First-principles data

Ta5NbRu4 in C2/m, 99Ru Mössbauer spectrum; DFT (r2SCAN); average isomer shift relative to Ru metal -0.01 mm/s
Ba7 Cl2 O15 Ru4 in R-3m, Mössbauer signal from 99Ru nuclei; DFT (r2SCAN); average isomer shift relative to Ru metal -0.12 mm/s
intermetallic W2Ru3Ir3 in Pm, Mössbauer signal from 99Ru nuclei; DFT (r2SCAN); average isomer shift relative to Ru metal -0.06 mm/s
intermetallic Y6NiRu5 in Immm, Mössbauer signal from 99Ru nuclei; DFT (r2SCAN); average isomer shift relative to Ru metal -0.17 mm/s